Task: estimate the r2SCANh result for BaSrZr2SeS5 in Pmc21.
Answer: conventional cell volume (20 atoms) 498.4 Å³ and volume per atom 24.92 Å³

Task: estimate the r2SCAN+rVV10 result for Rb$_{12}$Th$_6$Se$_{19}$ in P1.
Answer: conventional cell volume 1271 Å³, number of formula units Z 1 and volume per atom 34.34 Å³

Task: estimate the PBE result for Si$_3$Ge$_5$ in P$\bar{4}$3m.
Answer: conventional cell volume 180.2 Å³ and number of formula units Z 1

Task: estimate the r2SCAN+rVV10 result for C$_{16}$H$_{16}$BrNO$_3$ in P$\bar{1}$.
Answer: conventional cell volume (Z = 2) 712.6 Å³ and volume per atom 9.630 Å³

Q: What does r²SCAN give for RbBaGdH$_6$ in Imm2?
A: The conventional cell volume (18 atoms) is 324.2 Å³.

Task: estimate the r2SCAN+rVV10 result for Y8Si3Te4Se in R-3m.
Answer: conventional cell volume (hexagonal axes) 1295 Å³, number of atoms in the cell 48 and volume per atom 26.97 Å³

Q: What does r²SCAN give for YHfN2 in Fd-3m?
A: The conventional cell volume (64 atoms) is 824.3 Å³.

Task: estimate the r2SCAN+rVV10 result for B4 ZnO.
Answer: conventional cell volume (4 atoms) 47.00 Å³

Q: What does r²SCAN give for La$_4$CoSn in C2/m?
A: The conventional cell volume (24 atoms) is 720.0 Å³.

Task: estimate the PBEsol result for Sr$_2$SSe in P4/mmm.
Answer: conventional cell volume 113.2 Å³, number of atoms in the cell 4 and volume per atom 28.30 Å³

Task: estimate the PBEsol result for PbSn2ZnTe4 in P4mm.
Answer: conventional cell volume 238.3 Å³, number of formula units Z 1 and volume per atom 29.79 Å³

Q: What does r2SCAN+rVV10 give for defect chalcopyrite ZnGa$_2$Te$_4$?
A: The conventional cell volume is 421.1 Å³ and the number of formula units Z is 2.

Q: What does r²SCAN give for InGa$_4$As$_2$Sb$_3$ in Imm2?
A: The conventional cell volume is 549.3 Å³ and the number of atoms in the cell is 20.

Task: estimate the PBEsol result for SrZrO3 in Pnma.
Answer: conventional cell volume (20 atoms) 274.3 Å³

Task: estimate the r²SCAN result for Sc$_5$As$_2$ in C2/c.
Answer: conventional cell volume 599.5 Å³ and number of atoms in the cell 28

Task: estimate the r²SCAN result for Y$_2$PtSi$_6$ in Cmce.
Answer: conventional cell volume (72 atoms) 1314 Å³ and volume per atom 18.25 Å³

Q: What does r²SCAN give for Ca$_2$NdMg$_4$Ge$_4$ in Imm2?
A: The conventional cell volume (22 atoms) is 496.3 Å³ and the volume per atom is 22.56 Å³.

Task: estimate the r²SCAN result for Na$_3$Nb$_4$O$_8$ in P$\bar{6}$m2.
Answer: conventional cell volume (Z = 1) 176.0 Å³

Q: What does PET-OMat-S (machine-learned potential) give for GaSiP in Cm?
A: The conventional cell volume (Z = 4) is 248.7 Å³ and the volume per atom is 20.73 Å³.

Q: What does PBEsol give for AgSbSe2 in P4/mmm?
A: The conventional cell volume is 90.54 Å³ and the number of formula units Z is 1.

Task: estimate the r²SCAN result for HgCd$_3$Te$_4$ in I$\bar{4}$2m.
Answer: conventional cell volume 565.0 Å³ and number of formula units Z 2

Q: What does PBE0 give for Ra₆TmAc(BO₃)₆ in R3̄?
A: The conventional cell volume (hexagonal axes) is 1509 Å³ and the number of formula units Z is 3.

Q: What does HSE06 give for KBiF₆ in #148?
A: The conventional cell volume (hexagonal axes, Z = 3) is 406.9 Å³.

Q: What does PET-OMat-S (machine-learned potential) give for CdZnSeTe in P3m1?
A: The conventional cell volume is 118.9 Å³ and the number of atoms in the cell is 4.

Q: What does WC give for TiBiRu$_2$O$_6$ in R3 (remark: doubtful)?
A: The conventional cell volume (hexagonal axes, Z = 3) is 351.3 Å³.

Q: What does PET-OMAD-S (machine-learned potential) give for Sc$_2$InN$_3$ in P2$_1$/m?
A: The conventional cell volume is 139.3 Å³ and the number of atoms in the cell is 12.

Q: What does PBEsol+D3(BJ) give for LaZn$_2$InGe in Imm2?
A: The conventional cell volume (Z = 2) is 197.4 Å³ and the volume per atom is 19.74 Å³.

Task: estimate the PBE result for Zr$_9$Co$_2$As$_4$ in P4/mbm.
Answer: conventional cell volume 567.6 Å³ and number of atoms in the cell 30

Q: What does r²SCAN give for B1 YN?
A: The conventional cell volume is 117.4 Å³ and the number of atoms in the cell is 8.

Q: What does MACE-MPA-0 (machine-learned potential) give for B2 LaIn?
A: The conventional cell volume is 61.90 Å³ and the number of formula units Z is 1.

Task: estimate the PBE result for VWSi$_4$ in P4/mmm.
Answer: conventional cell volume (Z = 1) 79.92 Å³ and volume per atom 13.32 Å³

Q: What does PBEsol give for CoAgCu$_2$Al$_6$ in P3m1?
A: The conventional cell volume is 148.6 Å³ and the number of formula units Z is 1.